Compound	Space group	Case	Method	Remark	Result
AlB₂N₂P	P3m1	+0.75% biaxial strain in the (0001) plane	DFT-PBE	-	energy relative to the unstrained structure 1.413 meV atom⁻¹; average in-plane normal stress (+ tensile, − compressive) 3.146 GPa
β-BeO	-	+2.25% shear strain between [100] and [001]	Tersoff (force field)	-	energy relative to the unstrained structure 2.080 meV atom⁻¹; shearing stress (τ) 3.730 GPa
AuGeLu	P6₃mc	+4.5% biaxial strain in the (0001) plane, other dimensions held	PET-OMAD-S (machine-learned potential)	-	energy relative to the unstrained structure 59.93 meV atom⁻¹; average in-plane normal stress (+ tensile, − compressive) 9.671 GPa
Mo	Im-3m	+3% shear strain between [001] and [110]	DFT-PBE	doubtful	energy relative to the unstrained structure 4.824 meV atom⁻¹